DFT results

With PBEsol, we obtain for NaNCO (No. 160) a unit cell volume (hexagonal axes, Z = 3) of 170.2 Å³ and a volume per atom of 14.19 Å³.

With PET-MAD-S 1.6+D3(BJ) (machine-learned potential), we obtain for BiSbS₃ (No. 160) a unit cell volume (hexagonal axes) of 374.5 Å³ and a number of atoms in the cell of 15.

With r²SCAN+rVV10, we obtain for C11b Zr₂Pd a unit cell volume (Z = 2) of 118.9 Å³.

Calculations on Sc₂Ni₃Rh₃B₄ (No. 65) with optB88-vdW yield a cell volume V of 281.6 Å³ and a number of formula units Z of 2.

With r2SCAN, we obtain for La₃SmInSbAs₃ (No. 129) a volume of the conventional unit cell (18 atoms) of 537.1 Å³.

With r²SCAN+rVV10, we obtain for ZrSn₂O₆ (No. 14) a unit cell volume of 856.1 Å³ and a number of atoms in the cell of 72.

With r2SCAN, we obtain for ErMnSi (No. 62) a unit cell volume of 222.1 Å³, a number of formula units Z of 4 and a volume per atom of 18.51 Å³.

With LDA, we obtain for GaAl₅Sb₆ (No. 25) a unit cell volume (12 atoms) of 339.2 Å³.

Calculations on LaNiGa3 (I-4m2) with PBEsol yield a cell volume (10 atoms) of 181.2 Å³.

Calculations on NiGe (No. 198) with r2SCAN yield a cell volume of 101.9 Å³ and a number of atoms in the cell of 8.

Calculations on TlAg₆V₅F₃₆ (No. 12) with r2SCAN yield a volume of the unit cell of 2943 Å³ and a number of formula units Z of 4.

With r²SCAN+rVV10, we obtain for BiAuTe (No. 12) a unit cell volume of 349.9 Å³ and a number of atoms in the cell of 12.

With PBEsol, we obtain for Y₂Cu₃AlGa (No. 8) a unit cell volume of 245.2 Å³ and a number of formula units Z of 2.

Calculations on spinel CoRh₂O₄ with r²SCAN+U yield a cell volume V (Z = 8) of 620.5 Å³.

Calculations on La4Pd3Cu (Pmm2) with r2SCAN yield a unit cell volume of 204.6 Å³ and a number of atoms in the cell of 8.

With PBE, we obtain for SnSi (No. 51) a conventional cell volume of 220.4 Å³ and a number of formula units Z of 4.

Calculations on Be₄BO₄N (No. 160) with HSE06+D3 yield a unit cell volume (hexagonal axes, Z = 3) of 193.2 Å³ and a volume per atom of 6.440 Å³.

Calculations on SrB₂O₃F₂ (No. 150) with r2SCAN yield a unit cell volume (8 atoms) of 77.44 Å³.

With SevenNet-l3i5 (machine-learned potential), we obtain for WPt (Pmma) a volume of the unit cell (Z = 2) of 62.22 Å³ and a volume per atom of 15.55 Å³.

With PBEsol, we obtain for rock-salt NaF a cell volume V (8 atoms) of 99.13 Å³.

Calculations on ordered LiI₀.₂₅Cl₀.₂₅Br₀.₅ (No. 82) with HSE06 yield a conventional cell volume (16 atoms) of 410.0 Å³.

Calculations on Sr₂NiO₃ (No. 71) with r²SCAN+U yield a unit cell volume (12 atoms) of 169.2 Å³.

With r2SCAN, we obtain for Si₂BP (No. 122) a unit-cell volume (Z = 4) of 242.9 Å³.

With r2SCAN, we obtain for Cu₂ZrTeSeS (No. 12) a cell volume V (Z = 4) of 509.3 Å³.

Calculations on Sc₃HgO (No. 221) with r2SCAN yield a unit cell volume of 85.00 Å³ and a number of formula units Z of 1.

Calculations on TiZr₂C₂ (No. 71) with r2SCAN yield a unit cell volume (Z = 2) of 144.4 Å³.

With r2SCAN, we obtain for Li4OBr2 (I4/mmm) a volume of the conventional unit cell (14 atoms) of 210.3 Å³.

Calculations on Sr₃MnSnO₇ (No. 107) with r2SCAN (remark: not the ground state) yield a volume of the conventional unit cell of 316.7 Å³ and a number of atoms in the cell of 24.

With PET-OMat-S (machine-learned potential), we obtain for Lu₂FeNi₃B₄C₂ (No. 21) a volume of the unit cell of 253.5 Å³ and a number of formula units Z of 2.

Calculations on ordered Hf₂In₀.₅Ga₀.₅C (No. 166) with PET-MAD-S 1.6 (machine-learned potential) yield a volume of the unit cell (hexagonal axes) of 403.2 Å³, a number of atoms in the cell of 24 and a volume per atom of 16.80 Å³.

Calculations on AgTlS (No. 62) with r2SCAN yield a unit cell volume (Z = 4) of 291.8 Å³.

With LDA, we obtain for TiHfAu (P-3m1) a volume of the unit cell of 102.5 Å³ and a number of formula units Z of 2.